DFT results

| formula | space group | theory | net spin moment (with spin-orbit coupling) [μB per formula unit] |
|---|---|---|---|
| Sr2CuIO6 | I4/m | r2SCAN | 0.10 |
| Ca4GeBi | C2/c | r2SCAN | 0.34 |
| La6PtP2Se3 | C2/m | r2SCAN+rVV10 | 0.48 |
| Sc8Pd2Pt | C2/m | r2SCAN | 0.88 |
| La5Pt2Si2 | Cmce | r2SCAN | 0.57 |
| Sc5Ni2Sn | I4/mcm | r2SCAN | 0.44 |
| Tl2MgPu3O12 | P-1 | r2SCAN+U | 1.87 |
| Sr6PdAu | R-3 | r2SCAN | 0.42 |
| Ba12Pd6Au | Im-3 | r2SCAN | 2.86 |
| Y4RhBi | P21/m | r2SCAN | 0.33 |
| Sc4HfCu5 | P4/mmm | r2SCAN | 0.34 |